Calculated properties

Q: What does HSE06 give for MgCuF4 (space group P21/c)?
A: The calculated VBM–CBM gap is 4.71 eV.

Q: What does r2SCAN give for the Pd-Ag-Au compound Pd3Ag2Au3 (space group Immm, no. 71) (remark: metallic, and in good metals electrons carry most of the heat)?
A: The Pugh's ratio B/G is 3.39, the longitudinal wave speed c_L is 3.84 km s⁻¹, the transverse sound velocity is 1.77 km s⁻¹, the v_m is 1.99 km s⁻¹, the characteristic Debye temperature Θ is 234 K and the minimum lattice thermal conductivity is 0.64 W/(m K).

Q: What does r2SCAN give for RbRhUS3 (rubidium rhodium uranium sulfide) (space group Cmcm, no. 63)?
A: The absolute value of the spin moment μ_S at the U site (SOC included) is 1.24 Bohr magnetons.

Task: estimate the HSE06 result for CaBe(CO3)2 (space group C2221).
Answer: calculated VBM–CBM gap 7.21 eV

Task: estimate the PBEsol result for the Lu-Rh-Pt-Au compound LuRhPtAu (space group Pmmm, no. 47) (remark: without LO-TO splitting).
Answer: ω_max(Γ) 177 cm^-1

Task: estimate the r2SCAN with HSE06 band edges result for N on O's site in BaSr4Au2O8 (space group I4/mmm).
Answer: zero-phonon line for hole capture in charge state -1 2.25 eV, structural relaxation energy after a defect of charge -1 captures a hole 0.69 eV, ⟨ħω⟩ (h⁺ capture, initial q = -1) 44 meV, lower bound on the electron–phonon coupling strength (Huang–Rhys S) for hole capture at defect charge -1 15.7, classical NMP hole-capture barrier (initial charge state -1) 0.87 eV and emission maximum assuming radiative hole capture by a center of charge -1 1.55 eV

Q: What does r2SCAN+rVV10 give for RbScTe2 (space group P63/mmc)?
A: The electron effective mass in the ab plane is 0.60 mₑ and the c-axis electron effective mass is 0.98 mₑ.

Task: estimate the r2SCAN with HSE06 band edges result for a Sm_Hf center in ordered Hf0.25Ti0.75O2 (space group P-1, no. 2).
Answer: number of unpaired non-4f electrons (q = +3) 0.00, number of unpaired non-4f electrons (q = +1) 0.00, number of unpaired non-4f electrons (q = 0) 1 and number of unpaired non-4f electrons (q = -1) 0.00

Task: estimate the r2SCAN result for Yb(CO3)(OH) (space group P212121).
Answer: a-axis hole effective mass 5.7 mₑ, hole eff. mass (b direction) 27 mₑ and c-axis hole mass m_h,c 27 mₑ

Q: What does r2SCAN+U give for FeHP2O7 (space group P21/c, no. 14)?
A: The heat of formation is -2.14 eV per atom.

Q: What does r2SCAN give for Sc5RuAl4 (space group P4/mmm)?
A: The ε_2 at 0.5 eV excluding the intraband (Drude) term is 15, the ε_2 at 0.75 eV excluding the intraband (Drude) term is 13, the ε_2 at 1 eV excluding the intraband (Drude) term is 20, the ε_2 at 1.25 eV excluding the intraband (Drude) term is 25, the ε_2 at 1.5 eV excluding the intraband (Drude) term is 29 and the ε_2 at 2 eV excluding the intraband (Drude) term is 29.

Task: estimate the r2SCAN+rVV10 result for FrAuNpTe3 (francium gold neptunium telluride) (space group Cmcm, no. 63).
Answer: DOS-weighted average of E − E_VBM over occupied Te 5s states -10.68 eV, tellurium 5p occupation number per atom 4.5 and DOS-weighted average of E − E_VBM over occupied Te 5p states -2.05 eV

Q: What does r2SCAN+rVV10 give for C12H12BN8O4PbRe (space group P-1)?
A: The V_zz(B) is -0.153 ×10²¹ V/m², the asymmetry parameter of the electric field gradient at B is 0.58, the absolute value of the nuclear quadrupole coupling constant of boron is 0.150 MHz and the highest zero-field quadrupole resonance frequency of the B nuclei is 0.079 MHz.

Q: What does r2SCAN give for Sr4CoFeN4 (strontium cobalt iron nitride) (space group P21/m, no. 11)?
A: The heat of formation is -0.71 eV per atom.

Q: What does r2SCAN shifted to the HSE06 gap give for CuNbO3 (space group C2/m)?
A: The n_∞ is 2.33, the optical dielectric constant is 5.41, the 589 nm refractive index is 2.60, the birefringence in the long-wavelength limit is 0.218, the birefringence Δn at 589 nm is 0.296 and the direct absorption edge (α = 1 μm⁻¹) is 2.25 eV.

Task: estimate the r2SCAN result for CsP4N7 (space group Pnma, no. 62).
Answer: cell volume per atom 12.3 Å³ per atom